Calculations on Ge1 Ta2 (I4/mmm) with HSEsol yield a N(E) within ~0.2 eV of EF of 0.294 states/eV per atom and an average vF of 7.452 10⁵ m/s.
With DFT-LDA, we obtain for Ag1 Br1 I5 Sr1 (P1) (remark: doubtful: the average over energy may be far from the value at the Fermi level itself, and can even change the other way) a N(E) within ~0.2 eV of EF of 0.549 states/eV per atom.
Calculations on C4 Nb1 W2 Zr1 (C2/m) ((001) in-plane biaxial strain of +2.4%, no out-of-plane cell relaxation) with AM05 yield a N(E) within ~0.2 eV of EF of 0.296 states/eV per atom.
Calculations on C15 NbCo2 (-3.6% strain along [111], no Poisson relaxation) with HSE06 hybrid DFT yield a N(E) within ~0.2 eV of EF of 0.792 states/eV per atom.
With AM05, we obtain for Cr1 V7 (I4/mmm) a N(E) within ~0.2 eV of EF of 1.551 states/eV per atom.
With DFT-LDA, we obtain for Al1 B3 P4 (R3m) a N(E) within ~0.2 eV of EF of 0.071 states/eV per atom.
With DFT (PBEsol), we obtain for Au2CuIn2Sn (R3m) a N(E) within ~0.2 eV of EF of 0.355 states/eV per atom.
Calculations on Ga2 Ge2 Y1 (P-3m1) (lattice parameters set to YAl2Ge2 values) with r2SCAN meta-GGA yield a N(E) within ~0.2 eV of EF of 0.332 states/eV per atom, an intraband plasma frequency ωp (isotropic average) of 4.736 eV, an ab-plane unscreened plasma frequency of 5.352 eV, an intraband plasma energy for polarisation parallel to the c axis of 3.164 eV, a directionally averaged resistivity–mean free path product of 17.44 10⁻¹⁶ Ω m² and a product of resistivity and electron mean free path in the ab plane of 14.09 10⁻¹⁶ Ω m².
With TASK, we obtain for Al3 Cu1 Mo2 (P4/mmm) (biaxial ε∥ = +1%, (001) plane) a N(E) within ~0.2 eV of EF of 0.458 states/eV per atom.
With r2SCAN meta-GGA, we obtain for Mo1 N3 Nb3 (Immm) a N(E) within ~0.2 eV of EF of 0.329 states/eV per atom.
Calculations on YPd6Sb (P4/mmm) (-2.4% uniaxial strain along [001]) with OFR2 yield a N(E) within ~0.2 eV of EF of 0.425 states/eV per atom.
Calculations on Cu1 Hf5 Rh4 (P4/mmm) with DFT (PBEsol) yield a N(E) within ~0.2 eV of EF of 0.777 states/eV per atom.